Simulation summary

Task: estimate the r2SCAN meta-GGA result for Pt12CuZn3 in P4/mmm.
Answer: unscreened plasma energy of free electrons 5.54 eV, least unscreened plasma energy over polarisations 5.39 eV, plasmonic quality −ε1/ε2 at 633 nm 0.59, sunlight absorbed by an opaque piece 28 %, daylight through a 10 nm film 20 % and width of hyperbolic range 0.00 eV

Q: What does r2SCAN meta-GGA give for Ca2IrCu3Ge4 in P-4m2?
A: The unscreened plasma energy of free electrons is 5.27 eV, the least unscreened plasma energy over polarisations is 3.15 eV, the lowest plasmon is 15.31 eV, the plasmonic quality −ε1/ε2 at 633 nm is 1.0, the sunlight absorbed by an opaque piece is 34 % and the daylight through a 10 nm film is 42 %.

Q: What does r2SCAN meta-GGA give for B33 ZrNi in Cmcm?
A: The unscreened plasma energy of free electrons is 3.68 eV, the least unscreened plasma energy over polarisations is 3.30 eV, the lowest plasmon is 15.49 eV, the sunlight absorbed by an opaque piece is 41 %, the daylight through a 10 nm film is 22 % and the width of hyperbolic range is 0.00 eV.

Q: What does r2SCAN meta-GGA give for La2AlSi2 in Pbam?
A: The unscreened plasma energy of free electrons is 2.58 eV, the least unscreened plasma energy over polarisations is 2.28 eV, the lowest plasmon is 13.85 eV, the sunlight absorbed by an opaque piece is 45 %, the daylight through a 10 nm film is 21 % and the width of hyperbolic range is 0.00 eV.

Task: estimate the r2SCAN meta-GGA result for TiPd6Pt in P4/mmm.
Answer: unscreened plasma energy of free electrons 4.14 eV, least unscreened plasma energy over polarisations 3.90 eV, lowest plasmon 8.30 eV, plasmonic quality −ε1/ε2 at 633 nm 0.42, sunlight absorbed by an opaque piece 31 % and daylight through a 10 nm film 13 %

Task: estimate the r2SCAN meta-GGA result for HfGa in I4_1/amd.
Answer: unscreened plasma energy of free electrons 3.56 eV, least unscreened plasma energy over polarisations 2.50 eV, lowest plasmon 15.62 eV, plasmonic quality −ε1/ε2 at 633 nm 0.00, sunlight absorbed by an opaque piece 48 % and daylight through a 10 nm film 35 %

Task: estimate the r2SCAN meta-GGA result for La2Cu2Zn15 in R-3m.
Answer: unscreened plasma energy of free electrons 3.69 eV, least unscreened plasma energy over polarisations 3.55 eV, lowest plasmon 12.47 eV, plasmonic quality −ε1/ε2 at 633 nm 0.22, sunlight absorbed by an opaque piece 33 % and daylight through a 10 nm film 16 %

Task: estimate the r2SCAN meta-GGA result for BaMgGa3 in I-4m2.
Answer: unscreened plasma energy of free electrons 4.05 eV, least unscreened plasma energy over polarisations 3.25 eV, lowest plasmon 11.69 eV, sunlight absorbed by an opaque piece 43 %, daylight through a 10 nm film 19 % and width of hyperbolic range 0.00 eV

Q: What does r2SCAN meta-GGA give for TaRu2P in Pnma?
A: The unscreened plasma energy of free electrons is 2.13 eV, the least unscreened plasma energy over polarisations is 1.96 eV, the sunlight absorbed by an opaque piece is 44 %, the daylight through a 10 nm film is 12 %, the width of hyperbolic range is 0.00 eV and the mean interband ε2 from 800 to 2500 nm is 21.

Task: estimate the r2SCAN meta-GGA result for Ca12Ag6Al in Im-3.
Answer: unscreened plasma energy of free electrons 2.29 eV, lowest plasmon 9.65 eV, plasmonic quality −ε1/ε2 at 633 nm 0.95, sunlight absorbed by an opaque piece 32 %, daylight through a 10 nm film 45 % and mean interband ε2 from 800 to 2500 nm 40

Task: estimate the r2SCAN meta-GGA result for CaAgZn11 in C2/m.
Answer: unscreened plasma energy of free electrons 6.22 eV, least unscreened plasma energy over polarisations 5.56 eV, lowest plasmon 11.53 eV, plasmonic quality −ε1/ε2 at 633 nm 0.67, sunlight absorbed by an opaque piece 23 % and daylight through a 10 nm film 16 %

Task: estimate the r2SCAN meta-GGA result for Mn2FeNiN in P4/mmm.
Answer: unscreened plasma energy of free electrons 3.47 eV, least unscreened plasma energy over polarisations 3.31 eV, lowest plasmon 13.35 eV, sunlight absorbed by an opaque piece 50 %, daylight through a 10 nm film 26 % and width of hyperbolic range 0.00 eV

Task: estimate the r2SCAN meta-GGA result for La4Rh3 in I-43d.
Answer: unscreened plasma energy of free electrons 2.38 eV, lowest plasmon 10.64 eV, sunlight absorbed by an opaque piece 43 %, daylight through a 10 nm film 20 % and mean interband ε2 from 800 to 2500 nm 36

Task: estimate the r²SCAN+rVV10 result for La6AsP3S2 in C2/m.
Answer: unscreened plasma energy of free electrons 3.71 eV, least unscreened plasma energy over polarisations 3.65 eV, lowest plasmon 1.25 eV, width of clear window above plasmon 0.36 eV, sunlight absorbed by an opaque piece 64 % and daylight through a 10 nm film 57 %

Q: What does r2SCAN meta-GGA give for Ca2RuPt3Si4 in P-4m2?
A: The unscreened plasma energy of free electrons is 4.19 eV, the least unscreened plasma energy over polarisations is 3.08 eV, the lowest plasmon is 18.06 eV, the plasmonic quality −ε1/ε2 at 633 nm is 0.19, the sunlight absorbed by an opaque piece is 41 % and the daylight through a 10 nm film is 26 %.

Q: What does r2SCAN meta-GGA give for TiNb5 in Cmmm?
A: The unscreened plasma energy of free electrons is 6.40 eV, the least unscreened plasma energy over polarisations is 5.62 eV, the lowest plasmon is 10.52 eV, the plasmonic quality −ε1/ε2 at 633 nm is 0.29, the sunlight absorbed by an opaque piece is 31 % and the daylight through a 10 nm film is 25 %.